| Compound | Space group | System | Theory | Remark | Result |
|---|---|---|---|---|---|
| La2Al3Sn | Pmm2 | - | r2SCAN | - | product of resistivity and electron mean free path along the least favourable axis 31.7 ×10⁻¹⁶ Ω m² |
| PbCd4Te5 (100) | Imm2 | 6.9 Å thick layer | HSE12 | - | computed bandgap energy 2.04 eV |
| Mn2TaTe3 | P2_1/m | - | r²SCAN+rVV10 | - | DOS at the Fermi level (SOC included) 0.27 per eV per atom |
| ordered Cs2Te1.5S1.5 | P1 | - | r2SCAN | - | mass density 4.20 g/cm^3; energy above the lowest-energy combination of other phases 14 meV/atom; cohesive energy Ec 2.82 eV per atom |
| Cu3FeS4 | P-43m | - | r2SCAN | - | minimum Fe–S interatomic distance 2.23 angstrom; minimum Cu–S interatomic distance 2.28 angstrom |
| C11H12N4O3S | P-1 | - | r²SCAN+rVV10 | - | 44 component of the elastic stiffness tensor in Voigt notation 6.8 GPa; 55 component of the elastic stiffness tensor in Voigt notation 9.1 GPa; 66 component of the elastic stiffness tensor in Voigt notation 8.4 GPa; 14 component of the elastic stiffness tensor in Voigt notation 0.8 GPa; 15 component of the elastic stiffness tensor in Voigt notation 5.4 GPa; 16 component of the elastic stiffness tensor in Voigt notation 4.0 GPa |
| GeSe(100) with an Ag2BaSnSe4(001) overlayer | - | - | r²SCAN+rVV10 with HSE06 band edges | - | valence band offset of the film with respect to the substrate 0.19 eV; conduction band offset of the film with respect to the substrate -0.27 eV |
| Sb(0001) on a Pd4S(001) substrate | - | - | r²SCAN+rVV10 | - | interfacial work of separation 2.28 J/m²; minimum distance across the interface d_min 2.59 angstrom; work function of the film minus that of the substrate -0.54 eV |
| BeMn2O8 | P-3m1 | - | optB86b-vdW+U | - | wavenumber of the lowest-lying optical phonon at the Brillouin zone centre (negative if imaginary) -70.40 cm^-1 |
| InCoSb | F-43m | - | SevenNet-0 (machine-learned potential) | - | average volume per atom 20.0 A^3/atom |
| Cu2Sn | Fd-3m | - | r2SCAN | - | imaginary dielectric function ε2 (interband only) at 3 eV 11; imaginary dielectric function ε2 (interband only) at 5 eV 6.7 |
| Sc2Pt2GeSi3 | Cm | - | r2SCAN | - | minimum Ge–Si interatomic distance 2.45 angstrom; minimum Pt–Si interatomic distance 2.46 angstrom; minimum Sc–Si interatomic distance 2.73 angstrom |
| Y3InN | Pm-3m | - | r2SCAN | - | mass density 5.90 g/cm^3; energy above the lowest-energy combination of other phases -97 meV/atom; cohesive energy Ec 5.09 eV per atom; electronic DOS g(EF) 0.40 per eV per atom |
| Sc2Rh4Pt2B | I4/mmm | - | r2SCAN | - | bare intraband plasma frequency ħω_p 4.69 eV; minimum unscreened plasma energy over polarizations 4.55 eV; lowest plasmon energy ħω_pl 20.70 eV; solar-weighted absorptance of an optically thick sample 42 %; daylight transmittance of a 10 nm film 15 %; spectral extent of optical hyperbolicity 0.00 eV |
| C9H11NO3 | P1 | - | HSE06+BSE | - | Eb^exc of the direct-exciton ground state 1.774 eV; lowest bright exciton energy 3.169 eV; refractive index n at 589 nm with electron-hole interaction 1.800 |
| BaSn0.75Ti0.25O3/LaGa0.25Sc0.75O3 heterostructure, coherently strained to (001)-oriented LaGa0.25Sc0.75O3 | - | - | a dielectric-dependent hybrid + SOC | this method failed a lab check: barrier for electrons | conduction band offset of the second layer with respect to the first layer 1.950 eV |
| Mg3ZnO4 | Cmmm | Zn vacancy, in the growth that favours it most | r²SCAN with HSE06 band edges | - | formation energy at the VBM for charge state +2 3.89 eV; formation energy at the VBM for charge state -1 4.81 eV; formation energy at the VBM for charge state -2 6.17 eV |
| CdTcO4Cl | C2/m | - | r2SCAN | - | computed smallest direct gap 2.68 eV |
| α-platinum dioxide | P6_3mc | - | HSE06+D3 | - | net spin moment 0.00 μB/atom |
| BaPd(PO4)2 | C2/m | holes | r²SCAN + SOC | The undoped crystal's own electrons and holes change the coefficient by 10 μV/K or more up to 10¹⁸ per cm³ at 900 K, and the second set's often at heavier doping and lower temperature too. Those values hang on the gap, and on giving electrons and holes the same relaxation time. r2SCAN usually makes a gap too narrow. HSE06 gives these bands a gap of 2.62 eV | maximum PF/τ at room temperature 9.2 ×10¹⁰ W/(m K² s); maximum PF/τ at 600 K 17 ×10¹⁰ W/(m K² s); maximum PF/τ at 900 K 22 ×10¹⁰ W/(m K² s) |
| ordered Mg0.5Zn0.5O | Cmmm | under an applied pressure of 4.5 GPa | r2SCAN | - | isotropic average of the lattice thermal conductivity tensor at room temperature 25.62 W/m·K; isotropic average of the lattice thermal conductivity tensor at room temperature in the absence of isotopic disorder 27.26 W/m·K |
| ZrAuAl | P-62m | - | r2SCAN | - | Al quadrupolar coupling constant CQ (absolute value) 3.21 MHz; Al NQR frequency ν_NQR (highest line) 0.935 MHz |
| BSi2As | I-42d | - | PET-MAD-S 1.6+D3(BJ) (machine-learned potential) | - | average volume per atom 16.0 A^3/atom |
| WFeNi2 | I4/mmm | - | r2SCAN | - | λ at the reflectance dip 700 nm; reflectance at the dip minimum 55 % |